Calculated properties

- trigonal AgScS2 [P3m1]: PET-OMAD-S (machine-learned potential) (remark: doubtful: the result may have an error that comes from the set-up or the analysis) heat capacity at constant pressure at 300 K 93.08 J/(mol K)
- monoclinic LaPdSn2 [P2_1/m]: r²SCAN energy above hull 0.0 meV/atom, cohesive energy 4.49 eV/atom, states at Fermi level 0.40 per eV per atom, unenhanced Sommerfeld coefficient 3.72 mJ/(mol K²), density 7.90 g/cm³, formation energy with spin-orbit coupling -0.849 eV/atom
- Mo–Ti–N glass (47 at.% Mo, 20 at.% Ti and 33 at.% N): r²SCAN (remark: a learned potential made the glass) vibrational entropy at 300 K 2.78 k_B per atom, zero-point energy 56.1 meV/atom
- tetragonal SrMnGe [P4/nmm]: r2SCAN+rVV10 vibrational entropy (50 K) 11.4 J/(mol K), vibrational entropy (100 K) 39.3 J/(mol K), vibrational entropy (200 K) 82.2 J/(mol K), vibrational entropy (298 K) 110.4 J/(mol K), vibrational entropy (600 K) 161.4 J/(mol K), vibrational entropy (1000 K) 199.5 J/(mol K)
- monoclinic La3Pd2Sn4 [C2/m]: r²SCAN energy above hull 19 meV/atom, cohesive energy 4.57 eV/atom, states at Fermi level 0.52 per eV per atom, unenhanced Sommerfeld coefficient 10.98 mJ/(mol K²), density 7.43 g/cm³, formation energy with spin-orbit coupling -0.900 eV/atom
- ZnCrTeO6 [P-31c]: r²SCAN isochoric heat capacity (50 K) 21.6 J/(mol K), isochoric heat capacity (100 K) 59.4 J/(mol K), isochoric heat capacity (200 K) 123.3 J/(mol K), isochoric heat capacity (298 K) 162.9 J/(mol K), isochoric heat capacity (600 K) 205.2 J/(mol K), isochoric heat capacity (1000 K) 216.9 J/(mol K)
- monoclinic Y6BiAs3S2 [C2/m]: r²SCAN energy above hull 50 meV/atom, cohesive energy 5.29 eV/atom, states at Fermi level 0.28 per eV per atom, unenhanced Sommerfeld coefficient 7.8 mJ/(mol K²), density 5.78 g/cm³, formation energy with spin-orbit coupling -1.832 eV/atom
- monoclinic MnZn6Ga2 [C2/m]: r²SCAN energy above hull 58 meV/atom, cohesive energy 1.98 eV/atom, states at Fermi level 0.26 per eV per atom, unenhanced Sommerfeld coefficient 5.58 mJ/(mol K²), density 7.42 g/cm³
- hafnium lanthanum oxide glass (La/(Hf+La) = 0.2): r2SCAN+rVV10 (remark: a learned potential made the glass) vibrational entropy at 300 K 2.59 k_B per atom, zero-point energy 64.0 meV/atom
- tetragonal CaAg2O4 [I4_1/a]: r²SCAN vibrational entropy (50 K) 8.4 J/(mol K), vibrational entropy (100 K) 35.0 J/(mol K), vibrational entropy (200 K) 93.8 J/(mol K), vibrational entropy (298 K) 143.5 J/(mol K), vibrational entropy (600 K) 250.6 J/(mol K), vibrational entropy (1000 K) 336.0 J/(mol K)
- Y5In2Ge [I4/mcm]: r²SCAN energy above hull 105 meV/atom, cohesive energy 4.23 eV/atom, states at Fermi level 0.76 per eV per atom, unenhanced Sommerfeld coefficient 14.24 mJ/(mol K²), density 5.59 g/cm³
- rhombohedral Al2RuGa3 [R-3m]: PBEsol+DMFT electronic heat capacity coefficient γ 7.662 mJ/(mol K²)